Computed values

crystal  symmetry  case  functional  result
CdZrSi<sub>2</sub>O<sub>7</sub>  C2  -1.5% uniaxial strain along [100]  BEEF-vdW  electron band mass 0.60 m_0
KNbS2  P63/mmc  -  r²SCAN shifted to the HSE06 gap  refractive index extrapolated to infinite wavelength 3.18; clamped-ion dielectric permittivity ε(∞) 10.1; RI at 589 nm 4.09; Δn(λ → ∞) 0.827; optical birefringence at 589 nm 1.365; E<sub>onset</sub> (direct absorption, α = 1/μm) 1.60 eV